| compound | space group | case | functional | remark | result |
|---|---|---|---|---|---|
| orthorhombic RhLa | Pnma | - | r²SCAN | - | states at the Fermi level 0.34 per eV per atom |
| AgCuZnSiTe4 | I-4 | F on Te's site, in the growth that favours it most | r²SCAN+rVV10 with HSE06 band edges | - | formation energy with Fermi level at valence band top (charge +1) 1.56 eV; formation energy with Fermi level at valence band top (charge -1) 3.03 eV |
| trigonal ordered BaIn₂As₀.₂₅P₁.₇₅ | P3m1 | - | r²SCAN+rVV10 | - | bulk modulus 55 GPa |
| monoclinic Au₅Ta | C2/m | at 3 gigapascals | EAM (force field) | doubtful: it relaxed to a cell whose proportions differ from the given one's by over 8% | lowest optical phonon at the zone centre (negative if imaginary) 24.37 cm⁻¹ |
| trigonal ScHf₃B₂BiS | P3m1 | - | r²SCAN | - | density 9.86 g/cm³; energy above competing phases 144 meV/atom; cohesive energy 6.03 eV/atom; states at Fermi level 0.32 per eV per atom |
| monoclinic Al₃Ni₆Si | P2₁/m | - | r²SCAN | - | interband ε2 (0.5 eV) 67; interband ε2 (0.75 eV) 33; interband ε2 (1 eV) 22; interband ε2 (1.25 eV) 15; interband ε2 (1.5 eV) 13; interband ε2 (2 eV) 12 |
| monoclinic SnTi₂ZrS₈ | P2/m | Ga_Sn center, 1 out of 4 | r²SCAN+D3(BJ) | - | lattice constant a 6.135 Å; lattice constant b 3.534 Å; lattice constant c 11.44 Å; mean distance from the doped site to its 6 nearest neighbours 2.472 Å; change in volume per atom -2.112 % |
| monoclinic Ga₂AgBa₂ | C2/m | - | r²SCAN | - | elastic constant (C44) 14.9 GPa; elastic constant (C55) 12.9 GPa; elastic constant (C66) 14.3 GPa; elastic constant (C15) -7.2 GPa; elastic constant (C25) -0.9 GPa; elastic constant (C35) 1.2 GPa |
| monoclinic CoAgRbBr₅ | C2/c | - | r²SCAN+U+rVV10 | - | electrons per atom (filled shells, Br 4p) 5.5; band centre from the valence band top (filled shells, Br 4p) -1.89 eV |
| tetragonal magnesium indium telluride | I4̄ | - | r²SCAN+rVV10 and r²SCAN | - | strongest Raman line 95 cm-1; strongest Raman line percent of area 50; strongest Raman line efficiency 10000 ×10⁻⁹ per cm per sr; total Raman efficiency 21000 ×10⁻⁹ per cm per sr; mean electronic permittivity 7.54 |
| monoclinic Be₂SiS₄ | P2₁ | - | r²SCAN+rVV10 | - | density 2.42 g/cm³; energy above competing phases 46 meV/atom; cohesive energy 4.53 eV/atom |
| tetragonal In₂AgPSe₂ | I4̄m2 | evaluated at temperature T = 300 K | r²SCAN+rVV10 | - | frequency below which heat is carried (50%) 49 cm-1; frequency below which heat is carried (90%) 124 cm-1 |
| BiCrSe3 | P21/m | - | r²SCAN+rVV10 | without LO-TO splitting | top optical phonon 257 cm⁻¹ |
| L21 InPd₂Ti | - | - | r²SCAN-L | - | density of states within about 0.2 eV of the Fermi level 0.860 states/eV per atom; mean Fermi velocity 3.132 10⁵ m/s |
| tetragonal BeCdTe₂ | I4̄2d | - | r²SCAN+rVV10 and r²SCAN | - | strongest infrared line 434 cm-1; strongest infrared line's intensity 523 km/mol; total infrared intensity 1112 km/mol; highest polar longitudinal frequency 453 cm-1 |
| monoclinic SnSbTe₃ | P2₁/m | - | HSE | - | calculated band gap with spin-orbit coupling 0.00 eV |
| ScTa5C4 | C2/m | - | r²SCAN | - | energy of formation -0.65 eV per atom |
| orthorhombic Au₆La₅Sr | Cmmm | - | r²SCAN | - | energy of formation -0.83 eV per atom |
| a-Al₂O₃ with a Tc₃Ag metal gate | - | - | r²SCAN | a learned potential made the glass; this method failed a lab check: effective work function on HfO₂ | effective work function 4.06 eV |
| V2MoTe6 | C2/m | - | r²SCAN+rVV10 | - | largest spin moment within a sphere 1.46 μB |
| alpha-Gd₂NCl₃ | - | - | r²SCAN | - | rms displacement at 298 K (Gd, a) 0.082 Å; rms displacement at 298 K (Gd, b) 0.085 Å; rms displacement at 298 K (Gd, c) 0.087 Å; rms displacement at 298 K (N, a) 0.085 Å; rms displacement at 298 K (N, b) 0.091 Å; rms displacement at 298 K (N, c) 0.083 Å |
| tetragonal Co₂Fe | I4/mmm | - | r²SCAN | - | density 8.56 g/cm³; energy above competing phases 6 meV/atom; cohesive energy 4.83 eV/atom; states at Fermi level 0.61 per eV per atom |
| rhombohedral NpKTe₂ | R3̄m | - | r²SCAN+rVV10 | - | mean Bader charge (K) 0.79 e; mean Bader charge (Np) 1.68 e; mean Bader charge (Te) -1.24 e |
| orthorhombic CdZn₂S₂Se | Cmc2₁ | - | GGA-PBEsol | - | energy of formation -0.72 eV per atom |